| crystal | symmetry | method | remark | result |
|---|---|---|---|---|
| SnBi4Se7 | #164 | rVV10 | - | unit cell volume 356.2 Å³; number of atoms in the cell 12; volume per atom 29.68 Å³ |
| LiMoF4 | #13 | HSE06 hybrid DFT | - | unit cell volume (12 atoms) 141.4 Å³ |
| LaRuAsO | #129 | DFT-LDA | - | unit cell volume 138.1 Å³; number of formula units Z 2 |
| Mn4RhPt | #216 | r2SCAN meta-GGA | not the ground state | unit cell volume (Z = 4) 294.7 Å³ |
| ZnSn2O5 | #63 | HSE06 hybrid DFT | - | unit cell volume (32 atoms) 417.0 Å³; volume per atom 13.03 Å³ |
| MgCd2Te3 | #6 | HSE06 hybrid DFT | - | unit cell volume (12 atoms) 417.8 Å³ |
| BaLaZrTiN5 | #139 | PET-MAD-S 1.6 (machine-learned potential) | - | unit cell volume (Z = 4) 547.4 Å³; volume per atom 15.21 Å³ |
| Sn3Si3N8 | #44 | SevenNet-l3i5+D3(BJ) (machine-learned potential) | - | unit cell volume (28 atoms) 304.6 Å³ |
| LiPdPt6 | Fm-3m | r2SCAN meta-GGA | - | unit cell volume 471.4 Å³; number of atoms in the cell 32; volume per atom 14.73 Å³ |
| Ba2TlTaO6 | #225 | HSE06 hybrid DFT | - | unit cell volume 594.9 Å³; number of atoms in the cell 40 |
| Ta2BC | Cmcm | r2SCAN meta-GGA | - | unit cell volume 181.1 Å³; number of formula units Z 4 |
| La2LuSnN | P4/mmm | DFT (PBEsol) | - | unit cell volume 119.7 Å³; number of atoms in the cell 5; volume per atom 23.94 Å³ |
| anatase HfO2 | - | DFT-LDA | - | unit cell volume (12 atoms) 163.0 Å³ |
| CaGeTe2 | #227 | PET-OMAD-S (machine-learned potential) | - | unit cell volume 1849 Å³; number of atoms in the cell 64 |
| Cs2SnF2Br2Cl2 | Fmmm | DFT (PBEsol) | - | unit cell volume (36 atoms) 1108 Å³ |
| Ti | P6/mmm | GFN1-xTB (tight binding) | - | unit cell volume (3 atoms) 54.78 Å³ |